First-principles data

r2SCAN run on UFe3B2 (space group P6/mmm) finished: constant-volume heat capacity at 50 K = 25.8 J/(mol K), constant-volume heat capacity at 100 K = 60.0 J/(mol K), constant-volume heat capacity at 200 K = 100.8 J/(mol K), constant-volume heat capacity at 298 K = 121.8 J/(mol K), constant-volume heat capacity at 600 K = 141.0 J/(mol K), constant-volume heat capacity at 1000 K = 146.4 J/(mol K)
r2SCAN run on CuTaO3F (space group P-1) finished: constant-volume heat capacity at 50 K = 19.8 J/(mol K), constant-volume heat capacity at 100 K = 51.6 J/(mol K), constant-volume heat capacity at 200 K = 94.2 J/(mol K), constant-volume heat capacity at 298 K = 115.8 J/(mol K), constant-volume heat capacity at 600 K = 138.6 J/(mol K), constant-volume heat capacity at 1000 K = 145.2 J/(mol K)
r2SCAN+rVV10 run on A7 P (space group No. 166) finished: constant-volume heat capacity at 50 K = 2.3 J/(mol K), constant-volume heat capacity at 100 K = 9.4 J/(mol K), constant-volume heat capacity at 200 K = 18.3 J/(mol K), constant-volume heat capacity at 298 K = 21.6 J/(mol K), constant-volume heat capacity at 600 K = 24.0 J/(mol K), constant-volume heat capacity at 1000 K = 24.6 J/(mol K); vs experiment: P (α-white, I-43m): heat capacity 23.2 J/(mol K) (298 K)
r2SCAN run on cesium aluminum fluoride (CsAlF₄) (space group No. 189) finished: constant-volume heat capacity at 50 K = 31.8 J/(mol K), constant-volume heat capacity at 100 K = 62.4 J/(mol K), constant-volume heat capacity at 200 K = 102.0 J/(mol K), constant-volume heat capacity at 298 K = 121.8 J/(mol K), constant-volume heat capacity at 600 K = 141.0 J/(mol K), constant-volume heat capacity at 1000 K = 146.4 J/(mol K)
r2SCAN run on calcium platinum oxide (CaPtO₃) (space group No. 63) finished: constant-volume heat capacity at 50 K = 10.5 J/(mol K), constant-volume heat capacity at 100 K = 34.0 J/(mol K), constant-volume heat capacity at 200 K = 72.5 J/(mol K), constant-volume heat capacity at 298 K = 94.0 J/(mol K), constant-volume heat capacity at 600 K = 115.5 J/(mol K), constant-volume heat capacity at 1000 K = 121.0 J/(mol K)
r2SCAN run on RuSiP₃O₁₁ (space group No. 167) finished: constant-volume heat capacity at 50 K = 30 J/(mol K), constant-volume heat capacity at 100 K = 88 J/(mol K), constant-volume heat capacity at 200 K = 181 J/(mol K), constant-volume heat capacity at 298 K = 242 J/(mol K), constant-volume heat capacity at 600 K = 336 J/(mol K), constant-volume heat capacity at 1000 K = 373 J/(mol K)
r2SCAN+U run on strontium chromium molybdenum oxide (Sr₂CrMoO₆) (space group No. 12) finished: constant-volume heat capacity at 50 K = 32 J/(mol K), constant-volume heat capacity at 100 K = 88 J/(mol K), constant-volume heat capacity at 200 K = 161 J/(mol K), constant-volume heat capacity at 298 K = 197 J/(mol K), constant-volume heat capacity at 600 K = 233 J/(mol K), constant-volume heat capacity at 1000 K = 243 J/(mol K)
r2SCAN run on SrCu(SeO3)2 (space group C2/c) finished: constant-volume heat capacity at 50 K = 47 J/(mol K), constant-volume heat capacity at 100 K = 101 J/(mol K), constant-volume heat capacity at 200 K = 160 J/(mol K), constant-volume heat capacity at 298 K = 193 J/(mol K), constant-volume heat capacity at 600 K = 231 J/(mol K), constant-volume heat capacity at 1000 K = 242 J/(mol K)